* NpH₃CPO₅ (#2): r2SCAN+rVV10 average volume per atom 13.0 Å3/atom
* Mg₂Ca₂EuSrP₂As₂ (#8), 1/1 SL: r2SCAN meta-GGA magnetic moment per atom 0.70 μB/atom